Formula	Space group	System	Theory	Lattice thermal conductivity in its best direction at 300 K by the Boltzmann equation in HSE06 [W/(m K)]	Mean lattice thermal conductivity with one isotope of each element at 300 K by the Boltzmann equation in HSE06 [W/(m K)]	Share of the heat-carrying phonons' scattering that is by four-phonon collisions at 300 K by the Boltzmann equation in HSE06 [%]	Free path beyond which half of the heat is carried at 300 K by the Boltzmann equation in HSE06 [nm]	Lattice thermal conductivity along a at 300 K by the Boltzmann equation in HSE06 [W/(m K)]	Lattice thermal conductivity along b at 300 K by the Boltzmann equation in HSE06 [W/(m K)]
orthorhombic CaAgAs	Pnma	temperature: 300	hybrid DFT (HSE06)	1.54	1.31	10.0	32.6	1.19	1.54